Crystal	Method	r2SCAN-calculated heat capacity Cp at 300 K [J/(mol K)]
cubic pyrochlore Ta2Ca2O7	r²SCAN, quasi-harmonic to first order, at constant pressure, with the electrons' part, if any	217